Simulation summary

compound; space group; method; pressure coefficient of the mean refractive index [10⁻³ per GPa]; maximum stress-optic coefficient [per TPa]; largest longitudinal-mode acousto-optic figure of merit [10⁻¹⁵ s³/kg]; max. Brillouin FOM (n⁷p²/ρv) [10⁻⁹ m² s/kg]
Cu2ZnI4; I-42m; r2SCAN+rVV10; 29.56; 48.8; 51.10; 796.3